DFT results

| Crystal | Space group | Method | Result |
|---|---|---|---|
| Mg4ReN5 | I-4 | r2SCAN | cell volume 260.6 Å³; number of formula units Z 2 |
| MnF₂ | #225 | r2SCAN+U | cell volume (12 atoms) 138.6 Å³ |